4H-Ag in P63/mmc (started as P63/mmc) was studied in GGA-PBEsol, where its ρ(300 K) equals 1.9 μΩ·cm. Experiment gives Ag (cubic, Fm-3m) a resistivity of 1.59 μΩ cm (293 K).